Calculated properties

r2SCAN+rVV10 predicts that P5 Ti2 V3 (Cmcm, no. 63) has a unit-cell volume (Z = 4) of 586.0 Å³ and a volume per atom of 14.65 Å³.